CaOs4B4 in P42/n, no. 86 / DFT-r2SCAN / cell volume (Z = 2) 226.6 Å³
Ti9Se2 in Pbam, no. 55 / DFT-PBEsol / cell volume 352.3 Å³ / number of formula units Z 2 / volume per atom 16.01 Å³
K4ScTaCl12 in R-3m, no. 166 / DFT-PBE / cell volume (hexagonal axes, 54 atoms) 1610 Å³ / volume per atom 29.82 Å³
Ag3NbO4 in C2/c / DFT-PBE / cell volume (Z = 4) 520.1 Å³
GaAsO4 in P21/c, no. 14 / SevenNet-l3i5 (machine-learned potential) / cell volume 119.9 Å³ / number of atoms in the cell 12
Yb2OsIr in Fm-3m, no. 225 / r²SCAN+rVV10 / cell volume (Z = 4) 294.9 Å³
cubic BaZrO3 / optB88-vdW / cell volume 75.36 Å³ / number of atoms in the cell 5
TaRu in Cmmm, no. 65 / MACE-MPA-0 (machine-learned potential) / cell volume (8 atoms) 128.4 Å³